When Co2Si(001) on a Rb2PtS2(001) substrate is calculated with r2SCAN+rVV10 with HSE06 band edges (remark: this method failed a lab check: a barrier's change between two metals on one substrate), the electron barrier is 1.92 eV and the hole barrier is 0.485 eV.
We ran r2SCAN with HSE06 band edges on the CdS(000-1)–NiGe interface (remark: this method failed a lab check: a barrier's change between two contacts on one III–V crystal; this method failed a lab check: a barrier's change between two nitrides or other such compounds on Si or Ge) and found that its electron barrier is 0.24 eV and its hole barrier is 1.92 eV.
We ran r2SCAN with HSE06 band edges on CoSi on Si(001), with segregated Te (remark: this method failed its lab check) and found that its electron barrier is 0.26 eV and its hole barrier is 0.86 eV.
We ran r2SCAN+rVV10 with HSE06 band edges on Fm-3m YP(100) on I4/mmm Ba2PbO4(001) (remark: this method failed a lab check: a barrier's change between two metals on one substrate) and found that its electron barrier is 0.44 eV and its hole barrier is 1.96 eV.
When B impurity on a mixed (Ge,Si) site at the interface between Ti5Si3(0001) and Si0.5Ge0.5(111) (1.88×10¹⁴/cm²) is calculated with r²SCAN (remark: another sort of site lies lower; an idealized interface; this method failed its lab check), the electron barrier is 0.43 eV and the hole barrier is 0.17 eV.
When YSb(100) on a BaNiO3(11-20) substrate is calculated with r2SCAN+rVV10 with HSE06 band edges (remark: this method failed a lab check: a barrier's change between two metals on one substrate), the electron barrier is 0.49 eV and the hole barrier is 2.70 eV.
When the Sc2O3/Ge interface is calculated with r2SCAN with hybrid band edges, after melting in r2SCAN (remark: this method failed its lab check), the electron barrier is 2.434 eV and the hole barrier is 2.725 eV.
When the Ga2AsSb(001)–RuGa interface is calculated with r2SCAN with HSE06 band edges (remark: this method failed its lab check), the electron barrier is 0.20 eV and the hole barrier is 0.21 eV.
We ran r2SCAN with hybrid band edges on amorphous Hf0.5Zr0.5O1.22N0.52 on GaN (remark: a learned potential made the glass; this method failed a lab check: barrier for electrons) and found that its electron barrier is 0.575 eV.
When a Rh(001)/YTaO4(−111) stack is calculated with r2SCAN+rVV10 with HSE06 band edges, the electron barrier is 2.29 eV.
We ran r2SCAN+rVV10 with HSE06 band edges on Ti5Si3(10-10) on a Ba2OTe(001) substrate (remark: this method failed a lab check: a barrier's change between two metals on one substrate) and found that its electron barrier is -0.103 eV and its hole barrier is 2.52 eV.
We ran r2SCAN+rVV10 with HSE06 band edges on P63/mmc Zr2InN(0001) on Fm-3m CeO2(111) (remark: this method failed a lab check: a barrier's change between two metals on one substrate) and found that its electron barrier is 0.71 eV and its hole barrier is 2.77 eV.